We ran r2SCAN meta-GGA on dimagnesium silicate in P3̄m1, no. 164 and found that its unit cell volume is 145.9 Å³, its number of atoms in the cell is 14 and its volume per atom is 10.42 Å³.
We ran optB86b-vdW on TiW2O8 in P-3m1 and found that its unit cell volume is 167.2 Å³ and its number of atoms in the cell is 11.
We ran r2SCAN meta-GGA on Nb₃Ru intermetallic in Cmcm, no. 63 and found that its unit cell volume (Z = 4) is 267.2 Å³.
We ran r2SCAN meta-GGA on HfRu₄Pt intermetallic in F4̄3m, no. 216 and found that its unit cell volume (24 atoms) is 369.9 Å³ and its volume per atom is 15.41 Å³.
When PrAg₁₆Ga₈Al₇Se₃₂ in P1, no. 1 is calculated with HSEsol, the unit cell volume (64 atoms) is 1560 Å³.
We ran r2SCAN meta-GGA on ZnGe(SO4)3 in R3c and found that its unit cell volume (hexagonal axes) is 1275 Å³ and its number of formula units Z is 6.
When WRu3CoSi5 in P4mm is calculated with HSE06 hybrid DFT, the unit cell volume is 121.7 Å³, the number of formula units Z is 1 and the volume per atom is 12.17 Å³.
When In in Im-3m is calculated with r2SCAN+SOC, the unit cell volume (2 atoms) is 52.94 Å³.
We ran r2SCAN+rVV10 on CsAlTiO₄ (cesium aluminum titanium oxide) in Pna2₁, no. 33 and found that its unit cell volume (Z = 4) is 500.4 Å³.
We ran r2SCAN+rVV10 on C₁₁H₁₀O₅ in P2₁, no. 4 and found that its unit cell volume is 456.6 Å³ and its number of formula units Z is 2.
When Ga₂AlNP₂ in I4̄m2, no. 119 is calculated with r2SCAN meta-GGA, the unit cell volume is 204.4 Å³ and the number of formula units Z is 2.
We ran r2SCAN meta-GGA on GdAgSi (gadolinium silver silicide) in P6̄2m, no. 189 and found that its unit cell volume is 183.9 Å³ and its number of formula units Z is 3.
We ran DFT (PBEsol) on SbGa₃N₂P₂ in P3m1, no. 156 and found that its unit cell volume is 128.8 Å³ and its number of formula units Z is 1.
We ran r2SCAN meta-GGA on BeSc2SiO6 in P21/c and found that its unit cell volume is 171.4 Å³, its number of formula units Z is 2 and its volume per atom is 8.570 Å³.
We ran DFT-LDA on MgCdZnO₃ (magnesium cadmium zinc oxide) in Cm, no. 8 and found that its unit cell volume (24 atoms) is 308.7 Å³ and its volume per atom is 12.86 Å³.
When PbSiS₄ in I4̄, no. 82 is calculated with PET-OMAD-S (machine-learned potential), the unit cell volume (12 atoms) is 314.9 Å³.